Simulation summary

* AuO6Pb2Ta (Fm-3m): PET-MAD-S 1.6 (machine-learned potential) unit cell volume (Z = 4) 556.0 Å³, volume per atom 13.90 Å³
* C3Nb4 (I4/mmm): MACE-MPA-0 (machine-learned potential) unit cell volume (Z = 2) 176.5 Å³
* AlCu (P6_3/mmc): vdW-DF-cx unit cell volume (4 atoms) 54.08 Å³, volume per atom 13.52 Å³
* AlAs2In2Sb (Imm2): BEEF-vdW unit cell volume (12 atoms) 362.0 Å³
* Cu3Pt2 (P4_2/m): r2SCAN meta-GGA unit cell volume (Z = 2) 131.0 Å³
* HfSSi (P4/nmm): DFT-LDA unit cell volume (Z = 2) 95.24 Å³, volume per atom 15.87 Å³
* N3OZr4 (Pm-3m): r2SCAN meta-GGA unit cell volume 96.24 Å³, number of formula units Z 1
* Ba5P4 (Cmce): DFT (PBEsol) unit cell volume (Z = 4) 1126 Å³
* BaIrO6Tl2 (Pmn2_1): r2SCAN meta-GGA unit cell volume (20 atoms) 297.6 Å³, volume per atom 14.88 Å³
* Cl6InNa3 (P-31c): r2SCAN+rVV10 unit cell volume (20 atoms) 497.0 Å³
* face-centered cubic Pd: DFT-LDA unit cell volume 56.60 Å³, number of atoms in the cell 4
* C3NbTa2 (P-62m): PET-OMat-S (machine-learned potential) unit cell volume (6 atoms) 73.56 Å³
* AgI (F-43m): r2SCAN meta-GGA unit cell volume 284.3 Å³, number of atoms in the cell 8
* Hf5MoRu4 (P4/mmm): r2SCAN meta-GGA unit cell volume 171.2 Å³, number of atoms in the cell 10
* TiO2 (P63/mmc): MACE-MPA-0 (machine-learned potential) unit cell volume 298.6 Å³, number of formula units Z 4, volume per atom 24.89 Å³
* AuRu2Y3 (P4/mmm): SevenNet-l3i5 (machine-learned potential) unit cell volume (6 atoms) 127.5 Å³, volume per atom 21.25 Å³